DFT results

crystal; symmetry; theory; AMSET-calculated electron mobility μe at 600 K [cm²/Vs]; AMSET-calculated power factor (PF) at 600 K, maximised over electron concentration [μW/(cm K²)]; n-type Seebeck coefficient S (10¹⁹ cm⁻³, 600 K, AMSET) [uV/K]; ZT at optimal n-type doping (T = 600 K, assumed κL); electron drift mobility along the second-best axis at T = 600 K from AMSET [cm²/Vs]; Fröhlich scattering rate for electrons in the pristine material at 600 K [per ps]
tetragonal GaCuSiSe4; I-4; AMSET without the carriers' screening of phonons (r2SCAN's bands fitted to HSE06's, with spin-orbit coupling); 105; 8.7; -233; 0.34; 128; 56.6